When Ge2Te3 [P-31m] is calculated with optB86b-vdW, the unit cell volume is 293.6 Å³, the number of atoms in the cell is 10 and the volume per atom is 29.36 Å³. We ran PET-OMAD-S (machine-learned potential) on hexagonal WSi₂ [#180] and found that its unit cell volume is 119.9 Å³ and its number of atoms in the cell is 9. We ran PBEsol on cubic MnIrCoAl intermetallic [#216] and found that its unit cell volume (16 atoms) is 198.6 Å³. When rhombohedral Sm₉Si₂As₈ [#166] is calculated with r2SCAN, the unit cell volume (hexagonal axes, Z = 3) is 1437 Å³.